Compound  Symmetry  Method  ⟨ε$_{2}$^inter⟩ (800–2500 nm)
Mg2ZrRh4Sn  P4/mmm  r2SCAN  26
hexagonal LaPd$_{2}$Al$_{3}$  P6/mmm  r2SCAN  15
tetragonal La$_{2}$Pd$_{3}$SnGe$_{4}$  P$\bar{4}$m2  r2SCAN  30
monoclinic Nb$_{2}$Rh$_{2}$Pd  C2/m  r2SCAN  61
Pt2Cu5  C2/c  r2SCAN  40
rhombohedral Zr$_{6}$OS  R$\bar{3}$  r2SCAN  34
hexagonal NbRh$_{3}$  P6$_{3}$/mmc  r2SCAN  33
orthorhombic Y$_{3}$Pd$_{4}$P$_{4}$  Immm  r2SCAN  19